- KSe3 (C2): r²SCAN with spin–orbit coupling (remark: The undoped crystal's own electrons and holes change the coefficient by 10 μV/K or more up to 10¹⁸ per cm³ at 600 K and up to 10¹⁹ at 900 K, and the second set's often at heavier doping and lower temperature too. Those values, of which some even have their sign reversed, hang on the gap, and on giving electrons and holes the same relaxation time. r2SCAN usually makes a gap too narrow. HSE06 gives these bands a gap of 1.12 eV) undoped Seebeck coefficient with scattering by density of states (300 K) -286 μV/K, undoped Seebeck coefficient with scattering by density of states (900 K) 33 μV/K
- In2Te2Se (Cc): HSE06 with spin–orbit coupling undoped Seebeck coefficient with scattering by density of states (900 K) -816 μV/K
- HfZrTiNi2Pd2As4 (Pm): r²SCAN with spin–orbit coupling (remark: The undoped crystal's own electrons and holes change the coefficient by 10 μV/K or more up to 10²⁰ per cm³ at 300 K, up to 10²¹ at 600 K and up to 10²¹ at 900 K, and the second set's often at heavier doping and lower temperature too. Those values, of which some even have their sign reversed, hang on the overlap, and on giving electrons and holes the same relaxation time. r2SCAN can close a real gap. HSE06 gives these bands no gap) undoped Seebeck coefficient with scattering by density of states (300 K) 5 μV/K, undoped Seebeck coefficient with scattering by density of states (600 K) 17 μV/K, undoped Seebeck coefficient with scattering by density of states (900 K) 28 μV/K
- O3-NaRhO2: r²SCAN with spin–orbit coupling (remark: The undoped crystal's own electrons and holes change the coefficient by 10 μV/K or more up to 10¹⁸ per cm³ at 900 K, and the second set's often at heavier doping and lower temperature too. Those values hang on the gap, and on giving electrons and holes the same relaxation time. r2SCAN usually makes a gap too narrow. HSE06 gives these bands a gap of 3.22 eV; The holes are so heavy that they may hop rather than move in bands, which the calculation assumes) undoped Seebeck coefficient with scattering by density of states (900 K) -908 μV/K
- L12 YAl3 (Pm-3m): r²SCAN with spin–orbit coupling (remark: The undoped crystal's own electrons and holes change the coefficient by 10 μV/K or more up to 10²¹ per cm³ at 300 K, up to 10²¹ at 600 K and up to 10²¹ at 900 K, and the second set's often at heavier doping and lower temperature too. Those values, of which some even have their sign reversed, hang on the overlap, and on giving electrons and holes the same relaxation time. r2SCAN can close a real gap. HSE06 gives these bands no gap) undoped Seebeck coefficient with scattering by density of states (300 K) 0 μV/K, undoped Seebeck coefficient with scattering by density of states (600 K) 0 μV/K, undoped Seebeck coefficient with scattering by density of states (900 K) -1 μV/K
- Ir2ZnB2 (I4/mmm): r²SCAN with spin–orbit coupling (remark: The undoped crystal's own electrons and holes change the coefficient by 10 μV/K or more up to 10²¹ per cm³ at 300 K, up to 10²¹ at 600 K and up to 10²¹ at 900 K, and the second set's often at heavier doping and lower temperature too. Those values hang on the overlap, and on giving electrons and holes the same relaxation time. r2SCAN can close a real gap. HSE06 gives these bands no gap) undoped Seebeck coefficient with scattering by density of states (300 K) 22 μV/K, undoped Seebeck coefficient with scattering by density of states (600 K) 43 μV/K, undoped Seebeck coefficient with scattering by density of states (900 K) 56 μV/K
- ZrSe5 (Cmcm): HSE06 with spin–orbit coupling undoped Seebeck coefficient with scattering by density of states (300 K) 16 μV/K, undoped Seebeck coefficient with scattering by density of states (600 K) 33 μV/K, undoped Seebeck coefficient with scattering by density of states (900 K) 37 μV/K
- Cu2ZnGeTe3S (Cm): r²SCAN with spin–orbit coupling (remark: The undoped crystal's own electrons and holes change the coefficient by 10 μV/K or more up to 10¹⁹ per cm³ at 300 K, up to 10²⁰ at 600 K and up to 10²⁰ at 900 K, and the second set's often at heavier doping and lower temperature too. Those values, of which some even have their sign reversed, hang on the overlap, and on giving electrons and holes the same relaxation time. r2SCAN can close a real gap. HSE06 gives these bands a gap of 0.41 eV) undoped Seebeck coefficient with scattering by density of states (300 K) -56 μV/K, undoped Seebeck coefficient with scattering by density of states (600 K) -56 μV/K, undoped Seebeck coefficient with scattering by density of states (900 K) -50 μV/K
- tiemannite (HgSe): r²SCAN with spin–orbit coupling (remark: The undoped crystal's own electrons and holes change the coefficient by 10 μV/K or more up to 10¹⁹ per cm³ at 300 K, up to 10²⁰ at 600 K and up to 10²⁰ at 900 K, and the second set's often at heavier doping and lower temperature too. Those values, of which some even have their sign reversed, hang on the overlap, and on giving electrons and holes the same relaxation time. r2SCAN can close a real gap. HSE06 gives these bands no gap) undoped Seebeck coefficient with scattering by density of states (300 K) -97 μV/K, undoped Seebeck coefficient with scattering by density of states (600 K) -86 μV/K, undoped Seebeck coefficient with scattering by density of states (900 K) -76 μV/K
- CaYCuSe2S (Cmcm): HSE06 with spin–orbit coupling undoped Seebeck coefficient with scattering by density of states (900 K) -585 μV/K
- 2H-MoSe2 (P63/mmc): r²SCAN with spin–orbit coupling (remark: The undoped crystal's own electrons and holes change the coefficient by 10 μV/K or more up to 10¹⁸ per cm³ at 900 K, and the second set's often at heavier doping and lower temperature too. Those values hang on the gap, and on giving electrons and holes the same relaxation time. r2SCAN usually makes a gap too narrow. HSE06 gives these bands a gap of 1.37 eV) undoped Seebeck coefficient with scattering by density of states (600 K) 440 μV/K, undoped Seebeck coefficient with scattering by density of states (900 K) 342 μV/K
- InTe (R3m): r²SCAN with spin–orbit coupling (remark: The undoped crystal's own electrons and holes change the coefficient by 10 μV/K or more up to 10¹⁸ per cm³ at 900 K, and the second set's often at heavier doping and lower temperature too. Those values hang on the gap, and on giving electrons and holes the same relaxation time. r2SCAN usually makes a gap too narrow. HSE06 gives these bands a gap of 0.90 eV) undoped Seebeck coefficient with scattering by density of states (600 K) 290 μV/K, undoped Seebeck coefficient with scattering by density of states (900 K) 182 μV/K
- CdPo (F-43m): r²SCAN with spin–orbit coupling (remark: The undoped crystal's own electrons and holes change the coefficient by 10 μV/K or more up to 10¹⁹ per cm³ at 300 K, up to 10¹⁹ at 600 K and up to 10²⁰ at 900 K, and the second set's often at heavier doping and lower temperature too. Those values, of which some even have their sign reversed, hang on the gap, and on giving electrons and holes the same relaxation time. r2SCAN can close a real gap. HSE06 gives these bands no gap) undoped Seebeck coefficient with scattering by density of states (300 K) -97 μV/K, undoped Seebeck coefficient with scattering by density of states (600 K) -88 μV/K, undoped Seebeck coefficient with scattering by density of states (900 K) -80 μV/K
- ScAuSi (P-6m2): r²SCAN with spin–orbit coupling (remark: The undoped crystal's own electrons and holes change the coefficient by 10 μV/K or more up to 10²⁰ per cm³ at 300 K, up to 10²⁰ at 600 K and up to 10²⁰ at 900 K, and the second set's often at heavier doping and lower temperature too. Those values, of which some even have their sign reversed, hang on the overlap, and on giving electrons and holes the same relaxation time. r2SCAN can close a real gap. HSE06 gives these bands no gap) undoped Seebeck coefficient with scattering by density of states (300 K) 59 μV/K, undoped Seebeck coefficient with scattering by density of states (600 K) 89 μV/K, undoped Seebeck coefficient with scattering by density of states (900 K) 71 μV/K
- ZnSnAsP (I212121): r²SCAN with spin–orbit coupling (remark: The undoped crystal's own electrons and holes change the coefficient by 10 μV/K or more up to 10¹⁸ per cm³ at 900 K, and the second set's often at heavier doping and lower temperature too. Those values hang on the gap, and on giving electrons and holes the same relaxation time. r2SCAN usually makes a gap too narrow. HSE06 gives these bands a gap of 1.13 eV) undoped Seebeck coefficient with scattering by density of states (600 K) -574 μV/K, undoped Seebeck coefficient with scattering by density of states (900 K) -376 μV/K
- Ag3Bi3SnSe8 (R-3m): r²SCAN with spin–orbit coupling (remark: The undoped crystal's own electrons and holes change the coefficient by 10 μV/K or more up to 10¹⁹ per cm³ at 300 K, up to 10²⁰ at 600 K and up to 10²⁰ at 900 K, and the second set's often at heavier doping and lower temperature too. Those values hang on the gap, and on giving electrons and holes the same relaxation time. r2SCAN usually makes a gap too narrow. HSE06 gives these bands a gap of 0.45 eV) undoped Seebeck coefficient with scattering by density of states (300 K) -49 μV/K, undoped Seebeck coefficient with scattering by density of states (600 K) -53 μV/K, undoped Seebeck coefficient with scattering by density of states (900 K) -29 μV/K
- BaInAsO (Pmc21): r²SCAN with spin–orbit coupling (remark: The undoped crystal's own electrons and holes change the coefficient by 10 μV/K or more up to 10¹⁸ per cm³ at 600 K and up to 10¹⁹ at 900 K, and the second set's often at heavier doping and lower temperature too. Those values hang on the gap, and on giving electrons and holes the same relaxation time. r2SCAN usually makes a gap too narrow. HSE06 gives these bands a gap of 1.08 eV) undoped Seebeck coefficient with scattering by density of states (600 K) -533 μV/K, undoped Seebeck coefficient with scattering by density of states (900 K) -371 μV/K
- Ba3Al2P4 (Pnma): r²SCAN with spin–orbit coupling undoped Seebeck coefficient with scattering by density of states (900 K) -302 μV/K
- Ba3Hf2Se7 (I4/mmm): r²SCAN with spin–orbit coupling (remark: The undoped crystal's own electrons and holes change the coefficient by 10 μV/K or more up to 10¹⁸ per cm³ at 600 K and up to 10¹⁹ at 900 K, and the second set's often at heavier doping and lower temperature too. Those values, of which some even have their sign reversed, hang on the gap, and on giving electrons and holes the same relaxation time. r2SCAN usually makes a gap too narrow. HSE06 gives these bands a gap of 0.94 eV) undoped Seebeck coefficient with scattering by density of states (300 K) -963 μV/K, undoped Seebeck coefficient with scattering by density of states (600 K) -548 μV/K, undoped Seebeck coefficient with scattering by density of states (900 K) -391 μV/K
- Cu3GaAl2Se6 (C2): r²SCAN with spin–orbit coupling (remark: The undoped crystal's own electrons and holes change the coefficient by 10 μV/K or more up to 10¹⁸ per cm³ at 900 K, and the second set's often at heavier doping and lower temperature too. Those values hang on the gap, and on giving electrons and holes the same relaxation time. r2SCAN usually makes a gap too narrow. HSE06 gives these bands a gap of 1.87 eV) undoped Seebeck coefficient with scattering by density of states (600 K) -919 μV/K, undoped Seebeck coefficient with scattering by density of states (900 K) -597 μV/K
- Ca2Zn2As3 (C2/m): HSE06 with spin–orbit coupling undoped Seebeck coefficient with scattering by density of states (600 K) -141 μV/K, undoped Seebeck coefficient with scattering by density of states (900 K) 27 μV/K
- anti-NiAs-type NbN: r²SCAN with spin–orbit coupling (remark: The undoped crystal's own electrons and holes change the coefficient by 10 μV/K or more up to 10²¹ per cm³ at 300 K, up to 10²¹ at 600 K and up to 10²¹ at 900 K, and the second set's often at heavier doping and lower temperature too. Those values hang on the overlap, and on giving electrons and holes the same relaxation time. r2SCAN can close a real gap. HSE06 gives these bands no gap) undoped Seebeck coefficient with scattering by density of states (300 K) -5 μV/K, undoped Seebeck coefficient with scattering by density of states (600 K) -11 μV/K, undoped Seebeck coefficient with scattering by density of states (900 K) -16 μV/K
- K2AuP (Cmcm): HSE06 with spin–orbit coupling undoped Seebeck coefficient with scattering by density of states (900 K) -785 μV/K
- Hf2Ni2GaSb (I-42d): r²SCAN with spin–orbit coupling (remark: The undoped crystal's own electrons and holes change the coefficient by 10 μV/K or more up to 10¹⁹ per cm³ at 600 K and up to 10²⁰ at 900 K, and the second set's often at heavier doping and lower temperature too. Those values, of which some even have their sign reversed, hang on the gap, and on giving electrons and holes the same relaxation time. HSE06 gives these bands a gap of 0.50 eV) undoped Seebeck coefficient with scattering by density of states (300 K) -415 μV/K, undoped Seebeck coefficient with scattering by density of states (600 K) -287 μV/K, undoped Seebeck coefficient with scattering by density of states (900 K) -244 μV/K